non-crystalline AsTe (atomic ratio As:Te = 31:69) by r²SCAN+rVV10 (remark: a learned potential made the glass; this method failed its lab check; its conductivities tend to be low) => κAF(600 K) 0.136 W/m-K
non-crystalline SiAsSe (atomic ratio Si:As:Se = 11:6:83) by r²SCAN+rVV10 (remark: a learned potential made the glass; this method failed its lab check; its conductivities tend to be low) => κAF(100 K) 0.117 W/m-K, κAF(150 K) 0.123 W/m-K, κAF(200 K) 0.126 W/m-K, κAF(250 K) 0.128 W/m-K, κAF(400 K) 0.130 W/m-K, κAF(500 K) 0.130 W/m-K
non-crystalline SiTeSe (atomic ratio Si:Te:Se = 8:14:78) by r²SCAN+rVV10 (remark: a learned potential made the glass; this method failed its lab check; its conductivities tend to be low) => κAF(600 K) 0.130 W/m-K
amorphous Zr42Hf25Ti25Ta8 oxide by r²SCAN+rVV10 (remark: a learned potential made the glass; this method failed its lab check; its conductivities tend to be low) => κAF(600 K) 1.07 W/m-K
amorphous Si oxynitride with 37% N by r²SCAN+rVV10 (remark: a learned potential made the glass; this method failed its lab check; its conductivities tend to be low) => κAF(600 K) 1.32 W/m-K
amorphous In58Ge23Mg19 oxide by r²SCAN+rVV10 (remark: a learned potential made the glass; this method failed its lab check; its conductivities tend to be low) => κAF(600 K) 0.835 W/m-K
non-crystalline GeSbTeSe (atomic ratio Ge:Sb:Te:Se = 22:9:45:24) by r²SCAN+rVV10 (remark: a learned potential made the glass; this method failed its lab check; its conductivities tend to be low) => κAF(100 K) 0.131 W/m-K, κAF(150 K) 0.136 W/m-K, κAF(200 K) 0.138 W/m-K, κAF(250 K) 0.139 W/m-K, κAF(400 K) 0.140 W/m-K, κAF(500 K) 0.141 W/m-K
non-crystalline Si–Ca–O–N (34.3 at.% Si, 5.1 at.% Ca, 34.6 at.% O and 26.1 at.% N) by r²SCAN+rVV10 (remark: a learned potential made the glass; this method failed its lab check; its conductivities tend to be low) => κAF(100 K) 0.421 W/m-K, κAF(150 K) 0.632 W/m-K, κAF(200 K) 0.789 W/m-K, κAF(250 K) 0.906 W/m-K, κAF(400 K) 1.12 W/m-K, κAF(500 K) 1.19 W/m-K